{"compound": "Sr10Si10O", "space_group": "Immm, No. 71", "method": "r²SCAN", "σ_abs/V for a small spherical nanoparticle in water at λ = 400–700 nm [μm²/μm³]": 11, "σ_abs/V for a small spherical nanoparticle in water at λ = 700–1350 nm [μm²/μm³]": 5.9}
{"compound": "Ag2In", "space_group": "C2/c, No. 15", "method": "r²SCAN", "σ_abs/V for a small spherical nanoparticle in water at λ = 400–700 nm [μm²/μm³]": 14, "σ_abs/V for a small spherical nanoparticle in water at λ = 700–1350 nm [μm²/μm³]": 2.9}
{"compound": "NbV2Mo2", "space_group": "R-3m, No. 166", "method": "r²SCAN", "σ_abs/V for a small spherical nanoparticle in water at λ = 400–700 nm [μm²/μm³]": 11, "σ_abs/V for a small spherical nanoparticle in water at λ = 700–1350 nm [μm²/μm³]": 3.4}
{"compound": "Ba2PtGa7", "space_group": "P-4m2, No. 115", "method": "r²SCAN", "σ_abs/V for a small spherical nanoparticle in water at λ = 400–700 nm [μm²/μm³]": 15, "σ_abs/V for a small spherical nanoparticle in water at λ = 700–1350 nm [μm²/μm³]": 5.6}